crystal & symmetry & functional & result \\
\hline
Nb2RhTe6 & C2/m & r²SCAN+rVV10 & first-neighbor distance r(Rh–Te) 2.63 angstrom; first-neighbor distance r(Nb–Te) 2.75 angstrom \\
Ag$_{3}$CoF$_{6}$ (silver cobalt fluoride) & Immm, No. 71 & r²SCAN+U & first-neighbor distance r(Co–F) 1.84 angstrom; first-neighbor distance r(Ag–F) 2.30 angstrom \\
AgTa2S4 & P3m1 & r²SCAN+rVV10 & first-neighbor distance r(Ag–S) 2.40 angstrom; first-neighbor distance r(Ta–S) 2.45 angstrom \\
CaNi2Al10 & Cmcm & DFT-r2SCAN & first-neighbor distance r(Ni–Al) 2.53 angstrom; closest Al–Al contact distance 2.62 angstrom; first-neighbor distance r(Ca–Al) 3.14 angstrom \\
MgSiF$_{6}$ & P$\bar{3}$1c, No. 163 & DFT-r2SCAN & first-neighbor distance r(Si–F) 1.69 angstrom; first-neighbor distance r(Mg–F) 2.00 angstrom \\
Ti$_{8}$FeSi$_{2}$ (titanium iron silicide) & Immm, No. 71 & DFT-r2SCAN & first-neighbor distance r(Ti–Fe) 2.36 angstrom; first-neighbor distance r(Ti–Si) 2.70 angstrom; closest Ti–Ti contact distance 2.75 angstrom \\
C$_{7}$H$_{7}$N$_{3}$OS & P$\bar{1}$, No. 2 & r²SCAN+rVV10 & first-neighbor distance r(H–N) 1.03 angstrom; first-neighbor distance r(C–H) 1.09 angstrom; first-neighbor distance r(C–O) 1.24 angstrom; first-neighbor distance r(C–N) 1.30 angstrom; closest C–C contact distance 1.39 angstrom; first-neighbor distance r(C–S) 1.71 angstrom \\
AmN (americium nitride) & Fm$\bar{3}$m, No. 225 & DFT-r2SCAN & first-neighbor distance r(Am–N) 2.50 angstrom \\
YPd$_{2}$In$_{7}$ intermetallic & I4/mmm, No. 139 & DFT-r2SCAN & first-neighbor distance r(Pd–In) 2.72 angstrom; closest In–In contact distance 3.11 angstrom; first-neighbor distance r(Y–In) 3.24 angstrom \\
K$_{3}$VTe$_{2}$Se$_{2}$ & Fmm2, No. 42 & r²SCAN+rVV10 & first-neighbor distance r(V–Se) 2.25 angstrom; first-neighbor distance r(V–Te) 2.54 angstrom; first-neighbor distance r(K–Se) 3.24 angstrom \\
In$_{3}$AsP$_{2}$ & Cc, No. 9 & r²SCAN+rVV10 & first-neighbor distance r(In–P) 2.55 angstrom; first-neighbor distance r(In–As) 2.62 angstrom \\
Bi$_{4}$O$_{5}$F$_{2}$ & P$\bar{1}$, No. 2 & DFT-r2SCAN & first-neighbor distance r(Bi–O) 2.08 angstrom; first-neighbor distance r(Bi–F) 2.28 angstrom \\
Fr$_{2}$As$_{2}$P & Fmmm, No. 69 & r²SCAN+rVV10 & first-neighbor distance r(As–P) 2.27 angstrom; first-neighbor distance r(Fr–As) 3.73 angstrom \\
sulphohalite (Na$_{6}$(SO$_{4}$)$_{2}$ClF) & - & DFT-r2SCAN & first-neighbor distance r(S–O) 1.48 angstrom; first-neighbor distance r(Na–F) 2.23 angstrom; first-neighbor distance r(Na–Cl) 2.79 angstrom \\
Pd$_{3}$CuAl$_{4}$ intermetallic & P4/mmm, No. 123 & DFT-r2SCAN & first-neighbor distance r(Cu–Al) 2.59 angstrom; first-neighbor distance r(Pd–Al) 2.61 angstrom \\
CaMgSi$_{2}$ (calcium magnesium silicide) & Pnma, No. 62 & DFT-r2SCAN & closest Si–Si contact distance 2.37 angstrom; first-neighbor distance r(Mg–Si) 2.64 angstrom; first-neighbor distance r(Ca–Si) 3.09 angstrom \\
Sr$_{2}$Pd$_{5}$Au$_{5}$ intermetallic & Pmmm, No. 47 & DFT-r2SCAN & first-neighbor distance r(Pd–Au) 2.74 angstrom; first-neighbor distance r(Sr–Au) 3.15 angstrom \\
SrSbTe$_{2}$F & P4/nmm, No. 129 & r²SCAN+rVV10 & first-neighbor distance r(Sr–F) 2.52 angstrom; first-neighbor distance r(Sb–Te) 2.75 angstrom \\
Zr3Ti & P63/mmc & DFT-r2SCAN & first-neighbor distance r(Zr–Ti) 3.09 angstrom \\
C$_{2}$H$_{8}$NO$_{5}$P & P2$_{1}$/c, No. 14 & r²SCAN+rVV10 & first-neighbor distance r(H–N) 1.02 angstrom; first-neighbor distance r(H–O) 1.02 angstrom; first-neighbor distance r(C–H) 1.09 angstrom; first-neighbor distance r(C–O) 1.22 angstrom; first-neighbor distance r(P–O) 1.50 angstrom \\
C$_{6}$H$_{4}$Cl$_{8}$N$_{2}$P$_{4}$ & P2$_{1}$/c, No. 14 & r²SCAN+rVV10 & first-neighbor distance r(C–H) 1.08 angstrom; closest C–C contact distance 1.39 angstrom; first-neighbor distance r(C–N) 1.43 angstrom; first-neighbor distance r(P–N) 1.71 angstrom; first-neighbor distance r(P–Cl) 2.06 angstrom \\
V$_{6}$RuPd intermetallic & Pm$\bar{3}$, No. 200 & DFT-r2SCAN & closest V–V contact distance 2.35 angstrom; first-neighbor distance r(V–Ru) 2.65 angstrom; first-neighbor distance r(V–Pd) 2.67 angstrom \\
La$_{3}$Cu$_{4}$P$_{4}$O$_{2}$ & I4/mmm, No. 139 & DFT-r2SCAN & closest P–P contact distance 2.25 angstrom; first-neighbor distance r(Cu–P) 2.34 angstrom; first-neighbor distance r(La–O) 2.37 angstrom; first-neighbor distance r(La–P) 3.07 angstrom \\
HfRhIn$_{5}$ intermetallic & P4/mmm, No. 123 & DFT-r2SCAN & first-neighbor distance r(Rh–In) 2.73 angstrom; closest In–In contact distance 2.99 angstrom; first-neighbor distance r(Hf–In) 3.12 angstrom \\
ordered Hf$_{0.5}$Ti$_{1.5}$N & C2/m, No. 12 & DFT-r2SCAN & first-neighbor distance r(Ti–N) 2.02 angstrom; first-neighbor distance r(Hf–N) 2.18 angstrom \\
Y$_{2}$RhIr$_{3}$Ga$_{4}$ intermetallic & P$\bar{4}$m2, No. 115 & DFT-r2SCAN & first-neighbor distance r(Ir–Ga) 2.43 angstrom; first-neighbor distance r(Rh–Ga) 2.46 angstrom; first-neighbor distance r(Y–Rh) 3.18 angstrom \\
CaRhSn intermetallic & Pnma, No. 62 & DFT-r2SCAN & first-neighbor distance r(Rh–Sn) 2.68 angstrom; first-neighbor distance r(Ca–Rh) 3.03 angstrom \\
Sr2CdI6 & P-31m & r²SCAN+rVV10 & first-neighbor distance r(Cd–I) 3.03 angstrom; first-neighbor distance r(Sr–I) 3.27 angstrom \\
Bi$_{3}$FeCr$_{2}$O$_{12}$ (bismuth iron chromium oxide) & C2/c, No. 15 & r²SCAN+U & first-neighbor distance r(Cr–O) 1.62 angstrom; first-neighbor distance r(Fe–O) 1.91 angstrom; first-neighbor distance r(Bi–O) 2.18 angstrom \\
LaSbOTe$_{2}$ & P4/nmm, No. 129 & r²SCAN+rVV10 & first-neighbor distance r(La–O) 2.42 angstrom; first-neighbor distance r(Sb–Te) 2.76 angstrom \\
C$_{14}$H$_{14}$Cu$_{2}$I$_{2}$N$_{4}$ & C2/c, No. 15 & r²SCAN+rVV10 & first-neighbor distance r(C–H) 1.08 angstrom; first-neighbor distance r(C–N) 1.30 angstrom; first-neighbor distance r(Cu–N) 2.03 angstrom; first-neighbor distance r(Cu–I) 2.57 angstrom \\
Y4Sn2Sb & I-42d & DFT-r2SCAN & first-neighbor distance r(Y–Sn) 3.08 angstrom; first-neighbor distance r(Y–Sb) 3.09 angstrom \\